{"formula": "KCrP2Se4S3", "sg": "C2", "xc": "r²SCAN+rVV10", "electrons per atom (filled shells, K 3p)": 6.0, "band centre from the valence band top (filled shells, K 3p) [eV]": -13.39, "electrons per atom (filled shells, Cr 3d)": 4.7, "band centre from the valence band top (filled shells, Cr 3d) [eV]": -1.76, "electrons per atom (filled shells, P 3p)": 2.9, "electrons per atom (filled shells, Se 4p)": 4.5}
{"formula": "double perovskite La2MgZrO6", "xc": "r²SCAN shifted to the HSE06 gap", "refractive index at 589 nm (at 23° from c)": 2.04, "refractive index at 589 nm (along b)": 2.06, "refractive index at 589 nm (at 11° from a)": 2.08}
{"formula": "CuAl", "sg": "P2/m, #10", "xc": "r²SCAN+SOC", "density of states within about 0.2 eV of the Fermi level [states/eV per atom]": 0.302}
{"formula": "AuSn2", "sg": "R-3m, #166", "xc": "PBEsol", "calculated band gap [eV]": 0.00, "lab value": "AuSn2 (Pbca): band gap = 0 eV (a metal, no gap)"}
{"formula": "LaAl3O6", "sg": "C2/c, #15", "xc": "r2SCAN", "electron density of states mass [m_e]": 0.48, "effective density of conduction states at 300 K [per cm³]": 8.4e+18, "distance to the next conduction band [eV]": 0.81, "hole mass [m_e]": 3.0, "hole density of states mass [m_e]": 3.3, "effective density of valence states at 300 K [per cm³]": 1.5e+20}
{"formula": "Sn8Ge3Si", "sg": "P-4, #81", "xc": "r2SCAN", "formation energy [eV/atom]": 0.06}
{"formula": "MnRhTaO6", "sg": "P42nm, #102", "xc": "r²SCAN+U", "mean electron effective mass [m_e]": 1.60}
{"formula": "cubic boron antimonide", "xc": "HSEsol", "lattice constant a [Å]": 5.196}